Simulation summary

compound  symmetry  system  method  remark  result
YMgCuP₂  P3m1  at T = 300 K  r²SCAN  -  median phonon mean free path for heat conduction 12 nm; median phonon group velocity (heat-carrying modes) 2.8 km s⁻¹; thermal-conductivity-weighted median phonon lifetime 4.9 ps
Mn3O4F2  P-1  -  r2SCAN+U  -  mean atomic volume 10 Å³/atom
Sc₂RuNi  P4/mmm  at 10 GPa  r²SCAN  -  lowest Γ-point phonon frequency excluding acoustic modes (imaginary reported as negative) 156.6 cm-1
BaAg₂PdF₆  C2/m  F-site vacancy (V_F), 4e site at (0.25, 0.25, 0), most favorable growth conditions for the defect  r2SCAN with HSE06 band edges  further charges may be stable  ΔE_f(q = +1) with the Fermi energy at the VBM -0.46 eV
melt-quenched amorphous AsSe (atomic ratio As:Se = 50:50)  -  -  r2SCAN+rVV10  a learned potential made the glass  ρ 4.455 g/cm3; Young's modulus (Y) 16.903 GPa; average number of nearest neighbors per atom 2.503; bond length averaged over all bonds 2.442 angstrom; ΔE_f -0.009 eV atom⁻¹
CuThI  P3̄m1  -  r2SCAN+rVV10  -  mean atomic volume 29 Å³/atom
RbLi₅Ca₃B₂₁F₆  P4/mmm  -  r2SCAN+rVV10  -  shear modulus 63 GPa; Young's modulus (Y) 156 GPa
Co₂Pd₂Pt  Immm  -  r²SCAN  -  theoretical band gap with SOC 0.00 eV
CrB-type MoB(010) slab  -  -  r²SCAN  -  WF 4.6 eV
BaCF(111) slab  C2/m  outermost layer F, subsurface Ba, from the bulk band edges  HSE06  -  valence band maximum below the vacuum level 5.6 eV
HfZrAuC  R3m  -  r²SCAN  -  unscreened plasma frequency 3.08 eV; Fermi velocity v_F (rms) 3.73 ×10⁵ m/s; ρ_0λ product 22.8 ×10⁻¹⁶ Ω m²; smallest intraband plasma frequency 2.02 eV; ħω_p (max) 3.49 eV; product of resistivity and electron mean free path along the most favourable axis 19.2 ×10⁻¹⁶ Ω m²
Ba₃SbAs  P2₁/c  -  HSE06  -  theoretical electronic band gap 1.2 eV